| Crystal | Method | Remark | Allen-Feldman thermal conductivity at 300 K [W/(m K)] | Thermal diffusivity at 300 K [mm²/s] |
|---|---|---|---|---|
| amorphous Ge0.19As0.49S0.32 | r2SCAN+rVV10 | a learned potential made the glass; this method failed its lab check; its conductivities tend to be low | 0.178 | 0.119 |